CuIrTiMg in F-43m, No. 216 / r²SCAN / wavelength (dip in reflectance): 440 nm / reflectance (dip in reflectance): 42 %